Simulation summary

Calculations on Pb1 Si1 Sn1 (Imm2, #44) with GGA-PBEsol yield a unit-cell volume (Z = 4) of 372.4 Å³ and a volume per atom of 31.03 Å³. With r²SCAN+rVV10, we obtain for Bi1 Cl6 Lu1 (C2, #5) a unit-cell volume (16 atoms) of 474.1 Å³. Calculations on As1 B1 In2 N2 (P3m1, #156) with GGA-PBEsol yield a unit-cell volume of 183.8 Å³ and a number of atoms in the cell of 12. Calculations on As2 Ni1 Rb1 V1 (P4/nmm, #129) with r²SCAN yield a unit-cell volume (Z = 2) of 227.3 Å³. With MACE-MPA-0 (machine-learned potential), we obtain for Re (rhenium) (P6₃/mmc, #194) a unit-cell volume of 60.76 Å³ and a number of atoms in the cell of 4. Calculations on γ′-TaCo₃ with GGA-PBEsol yield a unit-cell volume (Z = 1) of 46.17 Å³. Calculations on Ni1 O4 Sr2 (I4/mmm, #139) with r²SCAN+U yield a unit-cell volume of 180.5 Å³ and a number of atoms in the cell of 14. Calculations on Mn5 N4 O1 (Immm, #71) with r²SCAN yield a unit-cell volume (20 atoms) of 189.8 Å³. With EAM (force field), we obtain for Cu1 Zr1 (P4/nmm, #129) a unit-cell volume of 66.01 Å³, a number of formula units Z of 2 and a volume per atom of 16.50 Å³. Calculations on Mo7 Nb1 Ta4 (I4/mmm, #139) with r²SCAN yield a unit-cell volume (24 atoms) of 394.9 Å³ and a volume per atom of 16.46 Å³. With PET-MAD-S 1.6 (machine-learned potential), we obtain for La1 Mg2 (Immm, #71) a unit-cell volume (Z = 2) of 165.9 Å³ and a volume per atom of 27.65 Å³. With BLYP, we obtain for Fe5 Si1 (P6̄2m, #189) (remark: doubtful) a unit-cell volume (Z = 1) of 72.67 Å³. Calculations on Lu₂Si₂O₇ (lutetium pyrosilicate) (P4₃2₁2, #96) with r²SCAN yield a unit-cell volume of 513.5 Å³ and a number of formula units Z of 4. With r²SCANh, we obtain for rock-salt EuS (Fm-3m) a unit-cell volume of 208.9 Å³ and a number of formula units Z of 4. With r²SCAN, we obtain for Sc4Si5Ge3 (Cm) a unit-cell volume of 417.9 Å³, a number of formula units Z of 2 and a volume per atom of 17.41 Å³. Calculations on Mg4ZnCdO6 (Cm) with GGA-PBEsol yield a unit-cell volume (Z = 2) of 300.1 Å³. With r²SCAN+rVV10, we obtain for Al3 Cr1 H4 O8 (R3m, #160) a unit-cell volume (hexagonal axes) of 384.0 Å³ and a number of formula units Z of 3. With GGA-PBEsol, we obtain for Mo1 Ti1 (Cmme, #67) a unit-cell volume of 126.2 Å³ and a number of atoms in the cell of 8. With rVV10, we obtain for H2 O6 P2 Zr1 (P3̄m1, #164) a unit-cell volume of 140.8 Å³, a number of atoms in the cell of 11 and a volume per atom of 12.80 Å³. With r²SCAN, we obtain for Ba1 Cu1 O4 (P1̄, #2) a unit-cell volume (Z = 2) of 171.6 Å³ and a volume per atom of 14.30 Å³. With r²SCAN, we obtain for F1 Ge1 Ni1 Yb1 (P4/nmm, #129) a unit-cell volume (8 atoms) of 123.3 Å³ and a volume per atom of 15.41 Å³. Calculations on Co1 Cu1 Ni1 (P3m1, #156) with SevenNet-0 (machine-learned potential) yield a unit-cell volume of 33.84 Å³, a number of atoms in the cell of 3 and a volume per atom of 11.28 Å³. With r²SCAN+rVV10, we obtain for I1 O3 P1 Zn1 (P2₁, #4) a unit-cell volume (Z = 2) of 232.9 Å³. With PET-MAD-S 1.6 (machine-learned potential), we obtain for Ca1 Cd2 Te5 Zn2 (R3m, #160) a unit-cell volume (hexagonal axes) of 1019 Å³ and a number of formula units Z of 3.